DFT results

compound; space group; system; theory; n-type PF_max (averaged over directions, model fitted to full electron-phonon matrix elements) [μW/(cm K²)]
pyrite-type germanium dioxide; -; carriers: electrons; a model fitted to full electron-phonon transport (PBEsol, on bands fitted to HSE06's); 6.9
Zn4TeSe2S; #121; -; a model fitted to full electron-phonon transport (PBEsol, on bands fitted to HSE06's); 5.4